Simulation summary

Q: What does PET-OMat-S (machine-learned potential) give for MnNbP2 (P-3m1)?
A: The volume of the unit cell (Z = 1) is 58.90 Å³.

Q: What does DFT (r2SCAN) give for Cu2Sc (P6/mmm, no. 191)?
A: The volume of the unit cell is 46.15 Å³ and the number of formula units Z is 1.

Task: estimate the DFT (r2SCAN) result for Hg2YNaO4 (C2/m, no. 12).
Answer: volume of the unit cell (16 atoms) 255.8 Å³

Task: estimate the DFT (PBEsol) result for Nb6Al2MgC3 (Cm, no. 8) (remark: doubtful: it relaxed to a cell whose proportions differ from the given one's by over 8%).
Answer: volume of the unit cell 352.6 Å³, number of formula units Z 2 and volume per atom 14.69 Å³